* ordered Mg₀.₅Cd₀.₅Se in P4̄m2, No. 115: r²SCAN with spin–orbit coupling SO split-off energy 0.36 eV, valence-band spin splitting 0.00 meV, SOC-induced conduction-band spin splitting 0.00 meV
* LiAgGa₂Te₄ in I4̄, No. 82: r²SCAN with spin–orbit coupling SO split-off energy 0.73 eV, valence-band spin splitting 7 meV, VB spin-splitting coefficient α 0.26 eV Å, SOC-induced conduction-band spin splitting 0.00 meV